Simulation summary

r²SCAN gives MgNi₂Al in P4/mmm a modulus of rigidity of 54.0 GPa, a Young's modulus of 141 GPa, a Poisson coefficient of 0.31, a mass per unit volume of 5.50 g/cc, a K of 124 GPa and a Ranganathan–Ostoja-Starzewski anisotropy index of 3.8.